DFT results

| compound | symmetry | system | functional | result | expt. |
|---|---|---|---|---|---|
| La3Ni | Pnma | neutral La vacancy, site 8d at 0.16 0.07 0.68, La-rich | DFT-r2SCAN | ΔEf without atomic relaxation 2.11 eV | - |
| ScHf2Ni9 | R-3m, rhombohedral | (02-21) surface plane, non-spin-polarized | DFT-PBEsol | work function Φ 4.43 eV | - |
| K2ZnGe2O6 | C222_1, orthorhombic | hole carriers | HSE06+SOC | absolute Seebeck coefficient S(T = 900 K) at doping level N = 1e+18 cm⁻³ 804 μV K⁻¹; absolute Seebeck coefficient S(T = 900 K) at doping level N = 1e+19 cm⁻³ 606 μV K⁻¹; absolute Seebeck coefficient S(T = 900 K) at doping level N = 1e+20 cm⁻³ 408 μV K⁻¹; absolute Seebeck coefficient S(T = 900 K) at doping level N = 1e+21 cm⁻³ 216 μV K⁻¹ | - |
| NaScS2 | P-3m1 | - | DFT-PBEsol | directionally averaged long-wavelength refractive index 2.506; Δn (ne − no) -0.489 | - |
| MnV4S8 | F-43m, cubic | - | DFT-r2SCAN | energy above the ground-state hull 0.0 meV per atom; E_coh per atom 4.65 eV per atom; crystal density 3.60 g/cm3 | - |
| IrPt3 | P4/nmm | (100) surface, 4.1 Å film | DFT-HSE06 | computed bandgap energy 0.00 eV | - |
| Zr2TaRu6In3 | Cmmm, orthorhombic | - | DFT-r2SCAN | mean nearest-neighbour (NN) distance of zirconium for a coordination number of 8 2.768 Å | - |
| In/ZnO(0001) contact | - | - | DFT-r2SCAN | specific interface energy γi 0.36 J/m^2 | - |
| BaNa2Mg | Fm-3m, cubic | - | PET-OMat-S (machine-learned potential) | mean atomic volume 37.7 Å3/atom | - |
| Sr2CoCuP2 | P-6m2, hexagonal | - | DFT-r2SCAN | nearest-neighbour Co–P distance 2.35 Å; nearest-neighbour Cu–P distance 2.35 Å; nearest-neighbour Sr–Cu distance 3.18 Å | - |
| matlockite-type barium hydride bromide | - | - | r²SCAN+rVV10 | energy above the ground-state hull 0.0 meV per atom; E_coh per atom 3.71 eV per atom; crystal density 4.85 g/cm3 | density = 4.69 g/cm³ (PbFCl type) |
| chalcopyrite BeSnAs2 | I-42d | - | strained cells' stresses (r²SCAN) | longitudinal (P-wave) modulus fed into AMSET 130 GPa | - |